1. Ba6SbP5 in P31m, No. 157: PET-OMat-S (machine-learned potential) (remark: without LO-TO splitting) maximum zone-center phonon frequency (no LO-TO splitting) 334 cm⁻¹
2. Al3PdSr in I4mm, No. 107: DFT-PBEsol (remark: without LO-TO splitting) maximum zone-center phonon frequency (no LO-TO splitting) 312 cm⁻¹
3. Sr3Te2Se in P-3m1: r²SCAN+rVV10 (remark: without LO-TO splitting) maximum zone-center phonon frequency (no LO-TO splitting) 169 cm⁻¹
4. Hf2W3CN4 in P3m1: DFT-PBEsol (remark: without LO-TO splitting) maximum zone-center phonon frequency (no LO-TO splitting) 696 cm⁻¹
5. AgAlSiO4 in I-4: DFT-PBEsol (remark: without LO-TO splitting) maximum zone-center phonon frequency (no LO-TO splitting) 953 cm⁻¹
6. C2H8FN4O4P in Cc, No. 9, P = 3 GPa: rVV10 (remark: without LO-TO splitting) maximum zone-center phonon frequency (no LO-TO splitting) 3525 cm⁻¹
7. BaCo(SeO3)2 in Pnma: r²SCAN+U (remark: without LO-TO splitting) maximum zone-center phonon frequency (no LO-TO splitting) 820 cm⁻¹
8. C7H6N4S in P-1, No. 2: rVV10 (remark: without LO-TO splitting) maximum zone-center phonon frequency (no LO-TO splitting) 3056 cm⁻¹
9. Sn2La4Ca2PN in I4/mmm, No. 139: DFT-HSE06 (remark: without LO-TO splitting) maximum zone-center phonon frequency (no LO-TO splitting) 355 cm⁻¹
10. Ru8Ga in I4/mmm: PET-OMat-S (machine-learned potential) (remark: without LO-TO splitting) maximum zone-center phonon frequency (no LO-TO splitting) 232 cm⁻¹
11. ZrTe (zirconium monotelluride) in P-6m2, No. 187: DFT (LDA) (remark: without LO-TO splitting) maximum zone-center phonon frequency (no LO-TO splitting) 212 cm⁻¹
12. RhPt2Pd in P4/mmm: PET-OMat-S (machine-learned potential) (remark: without LO-TO splitting) maximum zone-center phonon frequency (no LO-TO splitting) 208 cm⁻¹